Calculated properties

r²SCAN + SOC gives Sr₂GaGeN (space group P2₁/m, No. 11) (remark: The undoped crystal's own electrons and holes change the coefficient by 10 μV/K or more up to 10¹⁸ per cm³ at 300 K, up to 10¹⁹ at 600 K and up to 10²⁰ at 900 K, and the second set's often at heavier doping and lower temperature too. Those values hang on the gap, and on giving electrons and holes the same relaxation time. r2SCAN usually makes a gap too narrow. HSE06 gives these bands a gap of 0.50 eV) a Seebeck coeff. (intrinsic, 3rd most conductive direction, 600 K) of -112 μV K⁻¹ and a Seebeck coeff. (intrinsic, 3rd most conductive direction, 900 K) of -145 μV K⁻¹. r²SCAN + SOC gives CdGa₄As₄Se (space group R3m, No. 160) (remark: The undoped crystal's own electrons and holes change the coefficient by 10 μV/K or more up to 10¹⁸ per cm³ at 900 K, and the second set's often at heavier doping and lower temperature too. Those values hang on the gap, and on giving electrons and holes the same relaxation time. r2SCAN usually makes a gap too narrow. HSE06 gives these bands a gap of 1.04 eV) an intrinsic Seebeck coefficient along the a axis at 600 K of -412 μV K⁻¹, an intrinsic Seebeck coefficient along the a axis at 900 K of -291 μV K⁻¹, a Seebeck coefficient Sc of the undoped material at 600 K of -549 μV K⁻¹ and a Seebeck coefficient Sc of the undoped material at 900 K of -360 μV K⁻¹. HSE06 + SOC gives HgGaSbTe (space group R3m) an intrinsic Seebeck coefficient along the a axis at 300 K of -60 μV K⁻¹, an intrinsic Seebeck coefficient along the a axis at 600 K of -64 μV K⁻¹, an intrinsic Seebeck coefficient along the a axis at 900 K of -72 μV K⁻¹, a Seebeck coefficient Sc of the undoped material at 300 K of -63 μV K⁻¹, a Seebeck coefficient Sc of the undoped material at 600 K of -67 μV K⁻¹ and a Seebeck coefficient Sc of the undoped material at 900 K of -54 μV K⁻¹. r²SCAN + SOC gives IrSb₂ (space group P2₁/c, No. 14) (remark: The undoped crystal's own electrons and holes change the coefficient by 10 μV/K or more up to 10¹⁸ per cm³ at 600 K and up to 10¹⁹ at 900 K, and the second set's often at heavier doping and lower temperature too. Those values hang on the gap, and on giving electrons and holes the same relaxation time. HSE06 gives these bands a gap of 0.81 eV) a S (undoped, 300 K) of 403 μV K⁻¹, a S (undoped, 600 K) of 192 μV K⁻¹ and a S (undoped, 900 K) of 116 μV K⁻¹. HSE06 + SOC predicts that AlSiTe₃ (space group P3̄1m, No. 162) has an intrinsic Seebeck coefficient along the a axis at 900 K of -222 μV K⁻¹ and a Seebeck coefficient Sc of the undoped material at 900 K of -420 μV K⁻¹. r²SCAN + SOC gives sulphotsumoite (Bi₃Te₂S) (remark: The undoped crystal's own electrons and holes change the coefficient by 10 μV/K or more up to 10¹⁹ per cm³ at 300 K, up to 10²⁰ at 600 K and up to 10²⁰ at 900 K, and the second set's often at heavier doping and lower temperature too. Those values hang on the gap, and on giving electrons and holes the same relaxation time. r2SCAN usually makes a gap too narrow. HSE06 gives these bands a gap of 0.04 eV) a S (undoped, 300 K) of 83 μV K⁻¹ and a S (undoped, 600 K) of 26 μV K⁻¹. r²SCAN + SOC gives ordered ZnSe₀.₈S₀.₂ (space group P3m1, No. 156) a S (undoped, 900 K) of -776 μV K⁻¹. HSE06 + SOC gives LaYCu₂O₂Te₂ (space group P4mm, No. 99) a S (undoped, 900 K) of 237 μV K⁻¹. r²SCAN + SOC predicts that Ba₄Sn₂O (space group P2₁/m, No. 11) (remark: The undoped crystal's own electrons and holes change the coefficient by 10 μV/K or more up to 10²⁰ per cm³ at 300 K, up to 10²⁰ at 600 K and up to 10²⁰ at 900 K, and the second set's often at heavier doping and lower temperature too. Those values, of which some even have their sign reversed, hang on the overlap, and on giving electrons and holes the same relaxation time. r2SCAN can close a real gap. HSE06 gives these bands no gap) has a Seebeck coefficient S of the undoped material in its most conductive direction at 300 K of -26 μV K⁻¹, a Seebeck coefficient S of the undoped material in its most conductive direction at 600 K of -38 μV K⁻¹, a Seebeck coefficient S of the undoped material in its most conductive direction at 900 K of -37 μV K⁻¹, a 300 K undoped thermopower along the axis of second-highest σ of 6 μV K⁻¹, a 600 K undoped thermopower along the axis of second-highest σ of 44 μV K⁻¹ and a 900 K undoped thermopower along the axis of second-highest σ of 46 μV K⁻¹. r²SCAN + SOC gives CaGe₃S₄ (space group Cmcm, No. 63) (remark: The undoped crystal's own electrons and holes change the coefficient by 10 μV/K or more up to 10¹⁸ per cm³ at 900 K, and the second set's often at heavier doping and lower temperature too. Those values hang on the gap, and on giving electrons and holes the same relaxation time. r2SCAN usually makes a gap too narrow. HSE06 gives these bands a gap of 1.10 eV) an intrinsic Seebeck coefficient along the a axis at 600 K of 162 μV K⁻¹, an intrinsic Seebeck coefficient along the a axis at 900 K of -30 μV K⁻¹, a b-axis Seebeck coefficient αb (undoped, T = 600 K) of 374 μV K⁻¹, a b-axis Seebeck coefficient αb (undoped, T = 900 K) of 178 μV K⁻¹, a Seebeck coefficient Sc of the undoped material at 600 K of 25 μV K⁻¹ and a Seebeck coefficient Sc of the undoped material at 900 K of 52 μV K⁻¹. r²SCAN + SOC gives SrAg₂SiSe₂S₂ (space group C2, No. 5) (remark: The undoped crystal's own electrons and holes change the coefficient by 10 μV/K or more up to 10¹⁸ per cm³ at 900 K, and the second set's often at heavier doping and lower temperature too. Those values hang on the gap, and on giving electrons and holes the same relaxation time. r2SCAN usually makes a gap too narrow. HSE06 gives these bands a gap of 1.35 eV) a S (undoped, 600 K) of -164 μV K⁻¹ and a S (undoped, 900 K) of -105 μV K⁻¹. r²SCAN + SOC gives BaZnTiSe₄ (space group P4/nbm, No. 125) a S (undoped, 900 K) of 281 μV K⁻¹. r²SCAN + SOC predicts that Cd₂OS (space group I4̄2d, No. 122) (remark: The undoped crystal's own electrons and holes change the coefficient by 10 μV/K or more up to 10¹⁸ per cm³ at 600 K and up to 10¹⁹ at 900 K, and the second set's often at heavier doping and lower temperature too. Those values, of which some even have their sign reversed, hang on the gap, and on giving electrons and holes the same relaxation time. r2SCAN usually makes a gap too narrow. HSE06 gives these bands a gap of 1.33 eV) has an intrinsic Seebeck coefficient along the a axis at 600 K of -466 μV K⁻¹, an intrinsic Seebeck coefficient along the a axis at 900 K of -306 μV K⁻¹, a Seebeck coefficient Sc of the undoped material at 600 K of -430 μV K⁻¹ and a Seebeck coefficient Sc of the undoped material at 900 K of -290 μV K⁻¹.